r2SCAN predicts that the yttrium germanide Y3Ge5 [Fdd2, orthorhombic] has a phonon-limited resistivity at 300 K along the best direction in r2SCAN of 67.49 μΩ cm, a ratio of the highest to the lowest resistivity by direction in r2SCAN of 4.22, a phonon-limited resistivity at 77 K by Ziman's formula in r2SCAN of 23.47 μΩ cm, a rise of the phonon-limited resistivity with temperature at 300 K in r2SCAN of 0.351 % per K, a Drude lifetime of the electrons at 300 K in r2SCAN of 5.7 fs and a plasma energy in r2SCAN of 2.65 eV. r2SCAN predicts that intermetallic Pd2AgAl [P4/mmm, tetragonal] has a phonon-limited resistivity at 300 K along the best direction in r2SCAN of 3.72 μΩ cm.